Zr2VCo2Cu (C2/m, No. 12) / r2SCAN / unit cell volume: 173.8 Å³ / number of formula units Z: 2
ordered Ta0.25Nb0.75CoGe (P-43m, No. 215) / SevenNet-0 (machine-learned potential) / unit cell volume (12 atoms): 191.7 Å³